C12H14CdCl2N2 (P21/c) was studied in r2SCAN+rVV10, where its C 2p electron count per atom (filled states) equals 2.9, its occupied C 2p band center relative to the valence band maximum equals -4.46 eV, its Cl 3p electron count per atom (filled states) equals 5.7 and its occupied Cl 3p band center relative to the valence band maximum equals -1.05 eV. Within r2SCAN, ZrAgIn (P-6m2) is found to have a Zr 4d electron count per atom (filled states) of 3.0, an occupied Zr 4d band centre relative to E<sub>F</sub> of -1.71 eV, an Ag 4d electron count per atom (filled states) of 9.7, an occupied Ag 4d band centre relative to E<sub>F</sub> of -5.29 eV, an In 5s electron count per atom (filled states) of 1.2 and an occupied In 5s band centre relative to E<sub>F</sub> of -6.18 eV. Within PBEsol+DMFT, RhPdO<sub>2</sub> (R-3m, no. 166) (ε_[0001] = -0.8%, uniaxial) is found to have a largest long-lived d-shell local moment in the paramagnetic state of 0.084 μB, a maximum short-time (τ = 0) d-shell moment of 1.034 μB and a quasi-particle mass in units of the bare band mass of 1.274. Within HSE06, Se on N's site in amorphous Si2N2O (remark: this method missed its lab check in oxides; a learned potential made the glass; only 2 of 6 sites gave a value) is found to have a σ of the vertical level E − E<sub>V</sub> over sites, q = +1 → 0 of 0.62 eV. IrAl<sub>3</sub> (P6<sub>3</sub>/mmc, no. 194) was studied in PBEsol, where its DOS within ~0.2 eV of E<sub>F</sub> equals 0.238 states/eV per atom. rhombohedral BFO (R3c, no. 161) was studied in LC-ωPBE, where its calculated direct band gap equals 8.568 eV and its highest spin moment of any atom equals 4.081 μB. In the lab, BiFeO3 (R3c) shows an ordered moment of 3.75 μB (R3c, for Fe). Rb<sub>2</sub>KAu<sub>3</sub>Bi<sub>2</sub> (R-3m, no. 166) was studied in PBEsol, where its bulk elastic modulus equals 19 GPa. Within r2SCAN+rVV10, Nd(NO3)(SO4)·3H2O (P21/m) is found to have a stiffness coefficient c<sub>46</sub> of -3.6 GPa. Within r2SCAN+rVV10, MgTaNb<sub>2</sub>S<sub>6</sub> (P6<sub>3</sub>22, no. 182) (spin-unpolarized) is found to have a ρ<sub>calc</sub> of 5.22 g/cc, a cohesive energy of 5.64 eV/atom and a D(E<sub>F</sub>) of 0.32 per eV per atom. AlNbO<sub>4</sub> (aluminium niobate) (P2/c, no. 13) was studied in SOGGA, where its formation energy from the elements equals -2.86 eV/atom. Within MACE-MPA-0 (machine-learned potential), oxygen on the nitrogen site in ScHfN<sub>2</sub> (P6<sub>3</sub>/mmc, no. 194) (1 out of 16) is found to have a substitution energy E<sub>sub</sub> of -1.83 eV. Within r2SCAN+rVV10, InSn<sub>5</sub>Se<sub>6</sub> (C2/m, no. 12) is found to have an In-5s N(E<sub>F</sub>) per eV per In atom of 0.74, an In-5p N(E<sub>F</sub>) per eV per In atom of 0.063, a Sn-5s N(E<sub>F</sub>) per eV per Sn atom of 0.053, a Sn-5p N(E<sub>F</sub>) per eV per Sn atom of 0.17 and a Se-4p N(E<sub>F</sub>) per eV per Se atom of 0.18. Nd2WO6 (P212121) was studied in r2SCAN, where its highest LO frequency of the IR-active modes equals 834 1/cm. Within r2SCAN, Fe<sub>6</sub>Co<sub>2</sub>N (I4/mmm, no. 139) is found to have a NN Fe–N separation of 1.82 angstrom and a NN Fe–Co separation of 2.54 angstrom. monazite lanthanum chromate(V) was studied in r2SCAN+U, where its stiffness coefficient c<sub>11</sub> equals 238 GPa, its stiffness coefficient c<sub>12</sub> equals 59.5 GPa, its stiffness coefficient c<sub>13</sub> equals 63.9 GPa, its stiffness coefficient c<sub>22</sub> equals 182 GPa, its stiffness coefficient c<sub>23</sub> equals 67.9 GPa and its stiffness coefficient c<sub>33</sub> equals 162 GPa. Within r2SCAN+rVV10 shifted to the HSE06 gap, C<sub>10</sub>H<sub>6</sub>OS<sub>2</sub> (P2<sub>1</sub>2<sub>1</sub>2<sub>1</sub>, no. 19) is found to have a n (E ∥ a, λ = 589 nm) of 1.96, an index of refraction along b at a wavelength of 589 nm of 2.24 and a refractive index n<sub>c</sub> at 589 nm of 2.22. CaCu2F8 (I422) was studied in r2SCAN, where its electronic dielectric constant equals 2.64, its ε<sub>0</sub> − ε<sub>∞</sub> equals 2.44, its RI equals 1.62, its birefringence equals 0.078, its normal-incidence reflectance below the band gap equals 0.057 and its electronic polarizability equals 12.2 Å³ per formula unit. Mg<sub>6</sub>InGa<sub>2</sub> (Immm, no. 71) was studied in r2SCAN, where its In 5s electron count per atom (filled states) equals 1.6, its occupied In 5s band centre relative to E<sub>F</sub> equals -5.68 eV, its In 5p electron count per atom (filled states) equals 3.4, its occupied In 5p band centre relative to E<sub>F</sub> equals -2.60 eV, its Ga 4s electron count per atom (filled states) equals 1.5 and its occupied Ga 4s band centre relative to E<sub>F</sub> equals -6.45 eV. Within HSE06, SrSnN<sub>2</sub> (I-42d, no. 122) is found to have a ρ<sub>calc</sub> of 5.739 g/cc, an average nearest-neighbor distance of 2.193 angstrom, a lattice parameter a of 5.883 angstrom, a c of 7.838 angstrom and an avg. NN distance at the Sn site (4 neighbors) of 2.067 angstrom. Within r2SCAN, MgGa<sub>2</sub>F<sub>6</sub> (31-1) (C2/c, no. 15) (terminated by a half-occupied layer of F, with F, a half-occupied layer of F and F beneath) is found to have a surface energy of 0.39 J/m2. Within r2SCAN + SOC, Hg<sub>2</sub>Ru<sub>2</sub>O<sub>7</sub> (Fd-3m, no. 227) is found to have an orbital moment per Hg atom (M ∥ c) of 0.004 μB and a Hg orbital magnetic moment (spin quantization axis along [110]) of 0.002 μB. Niobium on the vanadium site in Ca<sub>3</sub>V<sub>2</sub>O<sub>8</sub> (tricalcium divanadate) (C2/m, no. 12) (1 out of 8) was studied in r2SCAN, where its substitution energy E<sub>sub</sub> equals -0.17 eV. TlNi(SO<sub>4</sub>)<sub>2</sub> (C2/m, no. 12) was studied in HSE06, where its calculated band gap equals 0.54 eV. Within PBEsol, Au substituting for Te in α-TeO2 (P41212) (1 in 8) is found to have a calculated width of the largest electronic gap close to E<sub>F</sub> of 1.252 eV and a calculated energy gap between occupied and unoccupied states of 0.000 eV. Measurements on undoped TeO2 (α, P41212) find an optical gap of 3.75 eV. V<sub>4</sub>AuC<sub>2</sub>S (P-6m2, no. 187) was studied in r2SCAN, where its volume per atom equals 11.8 Å^3/atom. Within r2SCAN, Th<sub>3</sub>Si<sub>4</sub> (101) (Immm, no. 71) is found to have a vacuum work function of 3.38 eV. A neutral gallium antisite on the magnesium site (next to 2 Ga and 10 Mg) in Mg<sub>14</sub>GaSn (P-6m2, no. 187) (32-atom simulation cell) was studied in r2SCAN, where its DOS within ~0.4 eV of E<sub>F</sub> equals 0.391 states/eV per atom. Tb2Mn2O5 (Cm) was studied in HSE06 (remark: 4f levels left out), where its calculated minimum vertical gap between the valence and conduction bands equals 2.92 eV and its calculated fundamental gap including spin–orbit effects equals 2.92 eV. Within HSE06, C<sub>4</sub>H<sub>10</sub>O<sub>3</sub>S (P2<sub>1</sub>/c, no. 14) is found to have a calculated minimum vertical gap between the valence and conduction bands of 6.23 eV and a calculated fundamental gap including spin–orbit effects of 6.08 eV. Within r2SCAN, C14 Laves phase ZrTc<sub>2</sub> is found to have a Zr-4d N(E<sub>F</sub>) per eV per Zr atom of 0.65 and a Tc-4d N(E<sub>F</sub>) per eV per Tc atom of 0.92. CaAc<sub>2</sub>RhO<sub>6</sub> (P2<sub>1</sub>/c, no. 14) was studied in r2SCAN, where its electron effective mass m<sub>e</sub>* at 21° to [101] equals 2.3 mₑ, its b-axis electron effective mass equals 5.0 mₑ and its electron effective mass m<sub>e</sub>* at 14° to [10−1] equals 11 mₑ. Zr<sub>5</sub>AlPb<sub>3</sub> (P6<sub>3</sub>/mcm, no. 193) was studied in r2SCAN, where its elongation of the equilibrium crystal shape equals 1.14, its equilibrium morphology flatness equals 1, its fraction of the Wulff shape covered by the predominant {hkl} family equals 54 %, its weighted surface energy of the Wulff shape equals 1.35 J/m2, its E<sub>f</sub> of a 5 nm nanoparticle equals -0.210 eV/atom and its ECS sphericity equals 0.93.